First-principles data

| compound | space group | theory | energy of the first plasmon for the polarisation of highest conductivity or averaged over polarisations [eV] |
|---|---|---|---|
| trigonal Ti2NbB4Cl2 | P-3m1 | r²SCAN+rVV10, for the best-conducting or the mean polarisation | 8.53 |